compound  symmetry  case  theory  remark  result  measured
LaPd5In2  Immm  -  r²SCAN  -  ε_2^inter(0.5 eV) 34; ε_2^inter(0.75 eV) 31; ε_2^inter(1 eV) 30; ε_2^inter(1.25 eV) 21; ε_2^inter(1.5 eV) 18; ε_2^inter(2 eV) 20  -
1L-LaOBr/1L-HgI2  -  -  r2SCAN+rVV10 with HSE06 band edges  -  barrier height for electrons going from the bottom layer to the top layer 1.55 eV  -
CaHfTiIr2  I-4m2  -  r²SCAN  -  shear modulus μ 31.8 GPa; elastic modulus 88.4 GPa; lateral contraction ratio ν 0.39; calculated density 10.4 g/cc; bulk modulus −V(∂P/∂V) 132 GPa; universal anisotropy 1.4  -
Cu2AlBS4  No. 82  Mg_Cu center, Wyckoff 2c, x = 0, y = 0.5, z = 0.25  r2SCAN with HSE06 band edges  further charges may be stable  zero-phonon line energy E_ZPL for capture of a hole by the defect with charge -1 2.70 eV; lattice relaxation energy for hole capture by the -1 charge state 0.51 eV; average vibrational quantum for hole capture by a center of charge -1 33 meV; classical energy barrier for hole capture by multiphonon emission at charge -1 2.38 eV; free-to-bound emission peak (radiative hole capture, initial q = -1) 2.19 eV; emission bandwidth at 300 K for hole capture by a center of charge -1 0.40 eV  -
Ge3SeTe2  No. 139  -  WC  -  V/N 24.4 Å^3/atom  -
Ca2SnO4  No. 55  -  HSEsol  -  calculated min. direct gap 4.455 eV  band gap = 5.05 eV
Sn3Ge2Si7  No. 8  -  r²SCAN  doubtful: the average over energy may be far from the value at the Fermi level itself, and can even change the other way  DOS near E_F (about ±0.4 eV) 0.080 states/eV per atom  -
Co3Ir5  No. 15  -  r²SCAN  -  avg. Bader vol. (Co) 9.7 Å^3; avg. Bader vol. (Ir) 15.2 Å^3  -
Ba2MgBi2  No. 36  -  r2SCAN+rVV10  -  elastic stiffness C44 13.4 GPa; elastic stiffness C55 23.5 GPa; elastic stiffness C66 25.8 GPa  -
Mg3Sn2O7  No. 36  p-type carriers  HSE06+SOC  The holes are so heavy that they may hop rather than move in bands, which the calculation assumes  Seebeck coefficient at 900 K and a carrier concentration of 1e+18 cm⁻³ 888 μV K⁻¹; Seebeck coefficient at 900 K and a carrier concentration of 1e+19 cm⁻³ 689 μV K⁻¹; Seebeck coefficient at 900 K and a carrier concentration of 1e+20 cm⁻³ 491 μV K⁻¹; Seebeck coefficient at 900 K and a carrier concentration of 1e+21 cm⁻³ 292 μV K⁻¹  -
ThRuAsN  No. 129  -  r²SCAN  -  bandgap calculated with spin–orbit coupling (SOC) 0.00 eV  -
LaPd2ZnHg  F222  -  r²SCAN  -  V/N 20.9 Å^3/atom  -
Ba2Pd4AlSn  No. 164  -  r²SCAN  -  V/N 25.1 Å^3/atom  -
Mg2TaVO6  No. 146  -  r2SCAN+U  -  constant-volume specific heat capacity at 298 K 0.498 J/(g K)  -
TiCr2Al5  No. 139  -  r²SCAN  -  magnetic moment 0.00 μB/atom  -
FrTaF6  No. 148  -  r²SCAN  -  V_zz at the Fr nucleus 12.1 ×10²¹ V/m²; asymmetry parameter η of the Fr EFG tensor 0.00; V_zz at the Ta nucleus -3.90 ×10²¹ V/m²; asymmetry parameter η of the Ta EFG tensor 0.00; magnitude of C_Q(Ta) 299 MHz; frequency of the uppermost Ta NQR line 64.1 MHz  -
VNi2Pt5  No. 55  -  r2SCAN+SOC  -  local orbital moment on V for spin quantisation along the c axis 0.031 μB; orbital magnetic moment of vanadium with spins along the b axis 0.019 μB  -
ZnHg4Se2Te3  No. 8  -  PBEsol  -  ΔH_f -0.22 eV/atom  -
BaIrGe3  I4mm  -  r2SCAN with the coupling to phonons  -  r2SCAN Sommerfeld coefficient 5.43 mJ/(mol K²)  -
Y2Pt4Ga3Al  No. 115  -  r²SCAN  -  NN Pt–Ga separation 2.46 angstrom; NN Pt–Al separation 2.54 angstrom; NN Y–Pt separation 3.14 angstrom  -
Ba6Sn7S20  No. 15  -  r2SCAN+rVV10  -  B_0 36 GPa  -
Fe2GaAl  Pmmm  -  r²SCAN  -  cohesion energy 4.07 eV/atom; calculated density 6.67 g/cc  -
glassy Fe64Ta10B26 (at.%)  -  -  r²SCAN  a learned potential made the glass  mass density (ρ) 8.79 g/cc  -
TeO2  No. 15  temp. 300 K  r2SCAN+rVV10  -  3rd-order/2nd-order force ratio in percent for thermal displacements with classical statistics 13; four-phonon scattering as a percentage of all scattering of heat-carrying phonons 9; wave-like tunneling share of κ_L in percent 2  -
TlMn3Br8  No. 166  -  r2SCAN+U+rVV10  -  plasma frequency ω_p 1.32 eV; root-mean-square Fermi velocity 2.71 ×10⁵ m/s; ρ·λ 80.1 ×10⁻¹⁶ Ω m²; lowest plasma frequency ω_p 0.83 eV; largest principal plasma frequency 1.51 eV; resistivity–mean free path product along the best axis 62.1 ×10⁻¹⁶ Ω m²  -
Ba6Au2NS  P21/c  -  r2SCAN+rVV10  -  density of states at the Fermi level 0.71 per eV per atom  -
orthorhombic perovskite YGaO3  -  -  WC  -  calculated electronic band gap 3.99 eV  -
In(NO3)3  No. 9  -  r2SCAN shifted to the HSE06 gap  -  refractive index at 589 nm in a direction 15° from the a axis 1.57; refractive index n for 589 nm light polarised at 47° to the c axis 1.62; n_b(589 nm) 1.62  -
NiRhPtSn  No. 216  -  r2SCAN+SOC  -  spin magnetization 0.08 T  -
TiAl contact on ZnSe (110)  -  -  r²SCAN  -  interfacial energy σ 0.15 J m⁻²  -
La3SbS5Cl2  No. 9  121Sb Mössbauer spectroscopy  r2SCAN+rVV10  -  Sb isomer shift relative to InSb -3.65 mm/s; e²qQ for Sb 10.71 mm/s; V_zz at the Sb nucleus -24.4 ×10²¹ V/m²; asymmetry parameter η of the Sb EFG tensor 0.24  -
P4/nmm NdOCl (001) with a Pm-3m SrTiO3 (100) overlayer  -  -  r2SCAN+rVV10 with HSE06 band edges  4f levels left out  barrier height for holes going from the film to the substrate 1.80 eV; barrier height for electrons going from the substrate to the film -0.81 eV  -